| crystal | space group | system | functional | remark | result | experiment |
|---|---|---|---|---|---|---|
| tetragonal YScIn2N4 | P4mm | uniaxially strained by -2% along [001] | PBEsol on HSE06 bands+SOC | doubtful | isotropic average of the electron mobility at T = 300 K 116.2 cm² V⁻¹ s⁻¹; mean transverse electron mobility (⊥ to the loading axis, 300 K) 174.3 cm² V⁻¹ s⁻¹; μ_p (∥ stress, 300 K) 98.20 cm² V⁻¹ s⁻¹ | - |
| trigonal GeS | P3m1 | - | PBEsol on HSE06 bands+SOC | - | isotropic average of the electron mobility at T = 300 K 97.72 cm² V⁻¹ s⁻¹; electron mobility perpendicular to the c axis at 300 K 112.1 cm² V⁻¹ s⁻¹; 300 K hole mobility μ_p, avg. over crystal directions 47.36 cm² V⁻¹ s⁻¹; μ_h in the basal plane at 300 K 20.92 cm² V⁻¹ s⁻¹; c-axis μ_p at 300 K 100.2 cm² V⁻¹ s⁻¹ | GeS (orthorhombic, Pnma): hole mobility = 70 cm²/(V s) (300 K), hole mobility = 90 cm²/(V s) |
| orthorhombic Sc2GaN3 | Immm | -1.2% (001) biaxial strain | PBEsol on HSE06 bands+SOC | - | isotropic average of the electron mobility at T = 300 K 293.2 cm² V⁻¹ s⁻¹; average electron mobility μ_e parallel to the strain plane at 300 K 221.2 cm² V⁻¹ s⁻¹; electron drift mobility at 300 K, perpendicular to the strain plane 437.3 cm² V⁻¹ s⁻¹; 300 K hole mobility μ_p, avg. over crystal directions 181.0 cm² V⁻¹ s⁻¹; 300 K average hole mobility in the plane of the applied strain 209.3 cm² V⁻¹ s⁻¹; hole drift mobility perpendicular to the plane of strain (T = 300 K) 124.5 cm² V⁻¹ s⁻¹ | - |
| trigonal ordered In0.5Ga0.5P | P3m1 | uniaxially strained by -2.25% along [1-100] | PBEsol on HSE06 bands+SOC | - | isotropic average of the electron mobility at T = 300 K 2299 cm² V⁻¹ s⁻¹; electron mobility parallel to the applied stress at 300 K 2417 cm² V⁻¹ s⁻¹; mean transverse electron mobility (⊥ to the loading axis, 300 K) 2239 cm² V⁻¹ s⁻¹; 300 K hole mobility μ_p, avg. over crystal directions 284.1 cm² V⁻¹ s⁻¹; μ_p (∥ stress, 300 K) 580.8 cm² V⁻¹ s⁻¹; mean transverse hole mobility μ_h (⊥ loading axis, T = 300 K) 135.8 cm² V⁻¹ s⁻¹ | In0.5Ga0.5P (alloy, F-43m): electron mobility = 3000 cm²/(V s) (2e+15 carriers per cm³, 300 K, n-type, undoped), hole mobility = 40 cm²/(V s) (1e+18 carriers per cm³, 300 K, p-type, Zn-doped) |
| Sr3S2Te | P-3m1 | - | PBEsol on HSE06 bands+SOC | - | isotropic average of the electron mobility at T = 300 K 53.96 cm² V⁻¹ s⁻¹; electron mobility perpendicular to the c axis at 300 K 54.54 cm² V⁻¹ s⁻¹; 300 K electron mobility along the crystallographic c-axis 52.79 cm² V⁻¹ s⁻¹ | - |